Simulation summary

We ran vdW-DF-cx on niobium triselenide [P2_1/m] and found that its unit cell volume is 508.1 Å³, its number of atoms in the cell is 24 and its volume per atom is 21.17 Å³.
We ran r2SCAN meta-GGA on gold [Cmcm] and found that its unit cell volume is 70.43 Å³ and its number of atoms in the cell is 4.
We ran PET-OMAD-S (machine-learned potential) on Sr2Au3Ga [Pmm2] and found that its unit cell volume is 146.2 Å³ and its number of formula units Z is 1.
We ran r2SCAN meta-GGA on ZnPd2SiO5 [P222_1] and found that its unit cell volume is 893.5 Å³, its number of atoms in the cell is 72 and its volume per atom is 12.41 Å³.
When NiCuAl [I4mm] is calculated with GGA-PBE, the unit cell volume is 73.43 Å³ and the number of formula units Z is 2.
We ran HSE06 hybrid DFT on Ga2SSeTe [Cm] and found that its unit cell volume is 269.3 Å³ and its number of formula units Z is 2.
We ran r2SCAN meta-GGA on YPb [Cmcm] and found that its unit cell volume is 232.2 Å³ and its number of atoms in the cell is 8.
We ran OFR2 on sodium yttrium sulfide [I4_1/amd] and found that its unit cell volume is 344.7 Å³, its number of formula units Z is 4 and its volume per atom is 21.54 Å³.
We ran r²SCAN+U on Mn2HF3 [Cc] and found that its unit cell volume (Z = 4) is 297.1 Å³ and its volume per atom is 12.38 Å³.
We ran MACE-MPA-0 (machine-learned potential) on ScAlBi2O6 [Cm] and found that its unit cell volume is 273.8 Å³ and its number of atoms in the cell is 20.
We ran SevenNet-0+D3(BJ) (machine-learned potential) on Bi3SbS6 [R3m] and found that its unit cell volume (hexagonal axes) is 749.7 Å³ and its number of atoms in the cell is 30.
When MgScZr2C [P4/mmm] is calculated with r2SCAN meta-GGA, the unit cell volume is 97.05 Å³, the number of formula units Z is 1 and the volume per atom is 19.41 Å³.